With DFT-PBEsol, we obtain for the (010) surface of AuAlS2 [P2/c] (7.1 Å film) a surface ionization energy of 5.29 eV.
With DFT-r2SCAN, we obtain for LaPd$_2$Y [Amm2, #38] a mean interband ε2 from 800 to 2500 nm of 28.
Calculations on C$_{17}$H$_{12}$Cl$_2$N$_2$O$_2$Pb [P$\bar{1}$, #2] with r2SCAN+rVV10 yield a bulk modulus of 14 GPa.
Calculations on As$_3$LaSi [Pna2$_1$, #33] with DFT-r2SCAN yield a bulk modulus of 57 GPa.
With r2SCAN+rVV10, we obtain for the P$\bar{4}$3m Cu$_3$NbS$_4$(110)/F$\bar{4}$3m GaAs(110) interface a shortest distance across of 2.30 Å.
With DFT-r2SCAN, we obtain for CaRh$_6$Si$_4$ [P$\bar{6}$m2, #187] a unscreened plasma energy of free electrons of 3.38 eV, a least unscreened plasma energy over polarisations of 3.32 eV, a lowest plasmon of 19.62 eV, a sunlight absorbed by an opaque piece of 46 %, a daylight through a 10 nm film of 22 % and a width of hyperbolic range of 0.00 eV.
With r2SCAN+rVV10 shifted to the HSE06 gap, we obtain for C$_{17}$H$_{14}$O$_4$ [P$\bar{1}$, #2] a refractive index at 589 nm (at 23° from c) of 1.60, a refractive index at 589 nm (at 21° from a) of 2.01 and a refractive index at 589 nm (at 40° from b) of 2.72.
Calculations on Ag$_2$Al$_3$Zn$_4$ [P3m1, #156] with DFT-r2SCAN yield a colour CIELAB (L*) of 95, a colour CIELAB (a*) of 0.00, a colour CIELAB (b*) of 0.00 and a colour CIELAB (C*) of 1.
With DFT-r2SCAN, we obtain for Ni$_6$Pt [C2/m, #12] a nearest neighbours (Ni–Ni) of 2.44 Å and a nearest neighbours (Ni–Pt) of 2.57 Å.
Calculations on Tl3NpSb2Se6 [C2/m] with r2SCAN+rVV10 yield a mean Bader basin volume (Tl) of 30.5 Å³, a mean Bader basin volume (Np) of 22.3 Å³, a mean Bader basin volume (Sb) of 22.5 Å³ and a mean Bader basin volume (Se) of 31.3 Å³.
Calculations on a Se self-interstitial in olivine-type GeMg$_2$Se$_4$ (at the allowed chemical potentials that minimize its formation energy) with r2SCAN with HSE06 band edges (remark: further charges may be stable) yield a formation energy with Fermi level in mid gap of 1.53 eV.
With r2SCAN shifted to the HSE06 gap, we obtain for Bi$_2$O$_{12}$S$_3$ [C2/c, #15] a refractive index at long wavelengths of 1.68, an electronic permittivity of 2.81, a refractive index at 589 nm of 1.70, a birefringence at long wavelengths of 0.020, a birefringence at 589 nm of 0.021 and a Abbe number of 39.
With DFT-r2SCAN, we obtain for a (001)-oriented B$_{12}$Ta$_2$V$_3$ surface [C2/m, #12] a surface energy of 1.05 J/m².
With r2SCAN+rVV10, we obtain for a (100)-oriented ordered GeTe$_{0.25}$Se$_{0.75}$ surface [Pmn2$_1$, #31] (remark: the crystal distorts in a learned potential) a surface semilocal electron affinity of 3.88 eV and a surface semilocal ionisation energy of 4.56 eV.
Calculations on CuHfSeTe$_2$Tl [Cmcm, #63] with r2SCAN+rVV10 yield an electrons per atom (filled shells, Te 5s) of 1.7, a band centre from the valence band top (filled shells, Te 5s) of -11.51 eV, an electrons per atom (filled shells, Te 5p) of 4.5, a band centre from the valence band top (filled shells, Te 5p) of -2.95 eV, an electrons per atom (filled shells, Se 4p) of 4.7 and a band centre from the valence band top (filled shells, Se 4p) of -3.82 eV.
With DFT-r2SCAN, we obtain for Ca$_3$O$_7$Si$_2$ [Ima2, #46] (600 K) a frequency below which heat is carried in 100 nm grains (50%) of 67 cm-1 and a frequency below which heat is carried in 100 nm grains (90%) of 208 cm-1.